Computed values

CaCu<sub>4</sub>In (F-43m), [001] axis strained uniaxially by -1.5% by WC => electronic density of states near the Fermi level (within about 0.2 eV) 0.481 states/eV per atom
VNi<sub>2</sub>/AlN(000-1) by DFT-r2SCAN => interfacial energy 2.62 J/m²
NiSb2O6 (P42/mnm), Sb 3d5/2 core level by DFT-HSE06 => E<sub>B</sub> measured from E<sub>VBM</sub> 525.32 eV
RbZnI3 (Cmc21) by r2SCAN+rVV10 shifted to the HSE06 gap => static index of refraction (electronic only) 1.94, electronic part of the relative permittivity (ε<sub>el</sub>) 3.76, real refractive index (589 nm) 2.00, long-wavelength Δn 0.070, birefringence at 589 nm 0.084, Abbe coefficient 20